First-principles data

r²SCAN predicts that Li2In2SeS3 (space group C2, No. 5) has a relative permittivity εr (electronic contribution, averaged over directions) of 4.806 and a polarization-averaged long-wavelength refractive index of 2.192.
r²SCAN predicts that Sr2Rh2Sb (space group C2/c, No. 15) has a plasma frequency of 1.84 eV, a Fermi-surface rms average of vF of 3.91 ×10⁵ m/s, a product of resistivity and mean free path of 61.9 ×10⁻¹⁶ Ω m², a plasma frequency along the direction where it is lowest of 1.28 eV, a maximum Drude plasma frequency of 2.54 eV and a figure of merit ρλ along the optimal transport axis of 37.1 ×10⁻¹⁶ Ω m².
HSE06+D3(BJ) gives AsO2 (space group Pmna) (at 1.5 GPa) a DOS near EF (about ±0.4 eV) of 0.011 states/eV per atom.
r²SCAN predicts that Sc2Pd3Ge2 (space group C2/m, No. 12) has a 4p orbital population per Ge atom (occupied states) of 3.1 and a band center ε_4p − EF of occupied Ge states of -3.48 eV.
r²SCAN predicts that La2Ga3Al3 (space group P-6m2) has a La 5d projected DOS at the Fermi level (states/eV per La atom) of 0.46, a La 4f projected DOS at the Fermi level (states/eV per La atom) of 0.070, a Ga 4s projected DOS at the Fermi level (states/eV per Ga atom) of 0.018, a Ga 4p projected DOS at the Fermi level (states/eV per Ga atom) of 0.21 and an Al 3p projected DOS at the Fermi level (states/eV per Al atom) of 0.21.
r²SCAN gives Ni6InAl (space group P4/mmm, No. 123) an interband ε2 at 3 eV of 8.6 and an interband ε2 at 5 eV of 7.7.
HSE06 predicts that orthorhombic zinc silicon nitride (space group Pna21, No. 33) has a computed smallest direct band-gap energy Eg,dir of 5.17 eV.
LDA gives neutral antisite Co on the Fe sublattice (site 4 of 5) in Fe5Co3Pt8 (space group Pm, No. 6) (32-site supercell) a DOS near EF (about ±0.4 eV) of 0.999 states/eV per atom, a DOS spin polarization near EF of -43.42 %, a net spin magnetic moment per cell of 44.12 μ_B and a maximum local spin moment of 2.971 μ_B.
r²SCAN gives Ti2Zn3In3 (space group Pmmm, No. 47) a B0 of 99 GPa.
r²SCAN gives VRhIr (space group Cmcm, No. 63) a density of states at the Fermi level of 0.72 per eV per atom.
r²SCAN+rVV10 gives ZnC2S2O6F6 (space group R-3) an elastic constant C15 of 0.6 GPa.
PBEsol gives Sr6AsP3 (space group Cm, No. 8) a volume of 30.0 Å^3/atom.
r²SCAN predicts that Sr2Pd3Ag (space group P63/mmc) has a volume of 21.1 Å^3/atom.
WC gives PdIn (space group P63/mmc, No. 194) (fixed AuIn cell) a DOS near EF (about ±0.2 eV) of 0.373 states/eV per atom and a Fermi-surface average of vF of 8.499 10⁵ m/s.
r²SCAN+rVV10 predicts that Tl3AsS3 (space group R3m, No. 160) has a B0 of 26 GPa.
r²SCAN predicts that SrY2Si3O10 (space group P-1, No. 2) (remark: without LO-TO splitting) has a highest optical phonon frequency at Γ of 1043 cm⁻¹.
r²SCAN + spin-orbit coupling gives lithium metatantalate (LiTaO3) (space group P4/mbm, No. 127) a valence-band spin splitting Δv of 0.00 meV, a linear-in-k valence-band spin-splitting parameter of 0.00 eV Å, a conduction-electron spin splitting of 0.00 meV and a spin-splitting coefficient αCB of 0.00 eV Å.
PBEsol gives Zr6PtSn (space group Pm-3, No. 200) a volume of 20.4 Å^3/atom.
r²SCAN gives Au5GaBi (space group P4/mmm, No. 123) a ħω_p (intraband, unscreened) of 6.17 eV, a smallest principal Drude plasma energy ħω_p of 5.54 eV, a localized surface plasmon resonance quality factor −ε1/ε2 at 633 nm of 0.95, a solar absorptance of an opaque sample of 26 %, a light transmittance τv of a 10 nm layer of 25 % and a hyperbolic bandwidth of 0.00 eV.
HSE06 gives the BaLa2Te4(130) surface (space group Cmcm, No. 63) (terminated by BaTe over 2 Te, from the bulk band edges) a CBM depth below vacuum of 3.70 eV.
r²SCAN gives Mg3Ru2 (space group P4132, No. 213) a perceptual lightness L* of 81, a redness (a*) of -1, a CIELAB b* of -1 and a chroma in the CIE L*a*b* colour space of 1.
r²SCAN gives CsPu(SO4)2 (space group P-1, No. 2) a ΔEf of -2.16 eV atom⁻¹.
r²SCAN+U predicts that Ba2UF8 (space group I4/mmm) has a 5p orbital population per Ba atom (occupied states) of 5.9, a VBM-referenced center of mass of the occupied Ba 5p partial DOS of -11.52 eV, a 6d orbital population per U atom (occupied states) of 1.1, a VBM-referenced center of mass of the occupied U 6d partial DOS of -5.35 eV, a 5f orbital population per U atom (occupied states) of 2.6 and a VBM-referenced center of mass of the occupied U 5f partial DOS of -1.05 eV.
rev-vdW-DF2 gives telluronevskite (Bi3TeSe2) (space group P-3m1) a density of 8.00 g/cc, a decomposition energy (negative if stable) of 0 meV atom⁻¹ and an electronic density of states at the Fermi level N(EF) of 0.05 per eV per atom.
vdW-DF3-opt2 gives Pd4AsN7 (space group R3, No. 146) (remark: doubtful: it includes the strain energy of another functional's geometry) a ΔEf of 0.39 eV atom⁻¹.
r²SCAN predicts that Ca3EuTi4O12 (space group Pm, No. 6) has a density of states at the Fermi level of 0.14 per eV per atom.
HSE06 predicts that the Sr3CaSn4O12(010) surface (space group Pm, No. 6) (terminated by Sr2O2 over 2 O, from the bulk band edges) has a CBM depth below vacuum of 1.40 eV.
r²SCAN + spin-orbit coupling predicts that Tl3CrSb2Se6 (space group C2/m) has a magnetocrystalline anisotropy coefficient of 0.0007 MJ/m³ and a spin-only saturation magnetization μ₀M_s of 0.11 T.
r²SCAN gives NiRuGa2 (space group Fm-3m) a σ_abs/V for a small spherical nanoparticle in water at λ = 400–700 nm of 17 μm²/μm³ and a σ_abs/V for a small spherical nanoparticle in water at λ = 700–1350 nm of 7.2 μm²/μm³.
HSE06 predicts that calcium metastannate (CaSnO3) (space group R-3, No. 148) has an a-axis lattice thermal conductivity at 300 K (BTE, HSE06) of 13.32 W/mK, a HSE06-BTE κl ∥ b at 300 K of 13.32 W/mK, a HSE06 κph(300 K) along the crystallographic c axis from the Peierls–Boltzmann equation of 9.13 W/mK, a MFP below which phonons contribute 50% of κ_lat at 300 K (HSE06, BTE) of 66.2 nm, a mean lattice contribution to the thermal conductivity at 300 K with all elements monoisotopic (Boltzmann equation, HSE06) of 12.10 W/mK and a 4ph share of the total scattering rate of heat-carrying phonons at 300 K (HSE06 phonon BTE) of 3.4 %. When CaSnO3 (Pnma) is measured, the thermal conductivity is 0.03 W/(cm K) (337.4 K, specimen density 5.08 g/cm3, 0.57% water absorption, second run) and the thermal conductivity is 0.0333 W/(cm K) (ceramic, 338.6 K, sample density 5.08 g/cm3, water absorption 0.57%, longitudinal heat flow).
r²SCAN gives the (011) surface of BiAsO4 (space group P21/c) (ending in O over O and BiAs) a surface energy per unit area of 0.43 J/m2.
r²SCAN with HSE06 band edges predicts that interstitial O in Mg3Nb2O8 (space group Cmce, No. 64) (in the growth environment that most promotes this defect) has a midgap formation energy of 2.54 eV.